Task: estimate the r2SCAN+rVV10 result for trigonal Bi1 Se1 Sn1 (P3m1, No. 156).
Answer: formation energy relative to the convex hull 58 meV/atom, E_coh 3.17 eV per atom, density 7.47 g/cm^3 and heat of formation with spin-orbit effects included -0.246 eV per atom

Experimentally, Co2 O4 Si1 (Pnma) has a density of 4.63 g/cm³ (orthorhombic, 298 K).
Task: estimate the r2SCAN+U result for orthorhombic Co2 O4 Si1 (Pnma, No. 62).
Answer: formation energy relative to the convex hull 0.0 meV/atom and density 4.70 g/cm^3

Q: What does r2SCAN+rVV10 give for orthorhombic As2 Cs1 P1 Rb1 (Fmmm, No. 69)?
A: The formation energy relative to the convex hull is 19 meV/atom, the E_coh is 2.81 eV per atom and the density is 3.72 g/cm^3.

Q: What does r²SCAN give for orthorhombic Au1 C2 N7 Sr6 (P2_12_12, No. 18)?
A: The formation energy relative to the convex hull is 0.0 meV/atom, the E_coh is 4.81 eV per atom, the density is 4.94 g/cm^3 and the heat of formation with spin-orbit effects included is -0.874 eV per atom.

Task: estimate the r2SCAN+rVV10 result for C11H16BrN (P21).
Answer: formation energy relative to the convex hull 148 meV/atom, E_coh 4.54 eV per atom and density 1.49 g/cm^3

Q: What does r²SCAN give for Ba3PtAl10O20 (C2/m)?
A: The formation energy relative to the convex hull is 0.0 meV/atom, the E_coh is 6.17 eV per atom, the density is 4.68 g/cm^3 and the heat of formation with spin-orbit effects included is -3.102 eV per atom.

Task: estimate the r²SCAN result for orthorhombic Li1 S4 Tl1 Y2 (Cmcm, No. 63).
Answer: formation energy relative to the convex hull 26 meV/atom, E_coh 4.87 eV per atom, density 4.56 g/cm^3 and heat of formation with spin-orbit effects included -1.881 eV per atom

Task: estimate the r2SCAN+rVV10 result for monoclinic C4H14Cl2N2O (C2/c, No. 15).
Answer: formation energy relative to the convex hull 106 meV/atom, E_coh 3.88 eV per atom and density 1.48 g/cm^3